First-principles data

LaAgSi (Immm) by r2SCAN meta-GGA -> energy above hull 24 meV/atom, cohesive energy 4.42 eV/atom, states at Fermi level 0.20 per eV per atom, unenhanced Sommerfeld coefficient 1.41 mJ/(mol K²), density 6.44 g/cm³
CoCu₂Ac₃O₉ (No. 164) by r2SCAN+U -> energy above hull 19 meV/atom, states at Fermi level 0.05 per eV per atom, unenhanced Sommerfeld coefficient 2.0 mJ/(mol K²), density 9.32 g/cm³, formation energy with spin-orbit coupling -2.403 eV/atom
Hf3Ru4Ga (R-3m) by r2SCAN meta-GGA -> energy above hull 0.0 meV/atom, cohesive energy 6.66 eV/atom, states at Fermi level 0.43 per eV per atom, unenhanced Sommerfeld coefficient 8.16 mJ/(mol K²), density 13.1 g/cm³, formation energy with spin-orbit coupling -0.780 eV/atom
GaAu₆Ca (No. 123) by r2SCAN meta-GGA -> energy above hull 61 meV/atom, cohesive energy 3.52 eV/atom, states at Fermi level 0.33 per eV per atom, unenhanced Sommerfeld coefficient 6.16 mJ/(mol K²), density 13.24 g/cm³, formation energy with spin-orbit coupling -0.340 eV/atom
Ti2CoIr2CuAl2 (P-4m2) by r2SCAN meta-GGA -> energy above hull 4 meV/atom, cohesive energy 5.74 eV/atom, states at Fermi level 0.55 per eV per atom, unenhanced Sommerfeld coefficient 10.40 mJ/(mol K²), density 9.95 g/cm³, formation energy with spin-orbit coupling -0.804 eV/atom
Ni₂Sb₃ (No. 167) by r2SCAN meta-GGA -> energy above hull 39 meV/atom, cohesive energy 3.57 eV/atom, states at Fermi level 0.48 per eV per atom, unenhanced Sommerfeld coefficient 5.60 mJ/(mol K²), density 8.13 g/cm³, formation energy with spin-orbit coupling -0.175 eV/atom
CrHgAsO₆ (No. 149) by r2SCAN+U -> energy above hull 95 meV/atom, states at Fermi level 0.03 per eV per atom, unenhanced Sommerfeld coefficient 0.54 mJ/(mol K²), density 6.85 g/cm³, formation energy with spin-orbit coupling -1.282 eV/atom
CuMg₁₅ (No. 187) by r2SCAN meta-GGA -> energy above hull 41 meV/atom, cohesive energy 1.82 eV/atom, states at Fermi level 0.36 per eV per atom, unenhanced Sommerfeld coefficient 13.4 mJ/(mol K²), density 2.07 g/cm³